According to r2SCAN+rVV10 with HSE06 band edges, tellurium-site nitrogen (NTe) in monoclinic BiSb7Te12 in C2/m (site 8j at 0.03 0.38 0.35, in the growth that favours it most) has a formation energy with Fermi level at valence band top (charge 0) of 2.82 eV and a formation energy with Fermi level at valence band top (charge -1) of 2.82 eV.
According to r2SCAN+rVV10 with HSE06 band edges, magnesium-site lithium (LiMg) in monoclinic AgInMg2Se4 in Cm (site 2a at 0.23 0 0.58, in the growth that favours it most) has a formation energy with Fermi level at valence band top (charge +1) of 1.14 eV, a formation energy with Fermi level at valence band top (charge 0) of 0.69 eV and a formation energy with Fermi level at valence band top (charge -1) of 0.83 eV.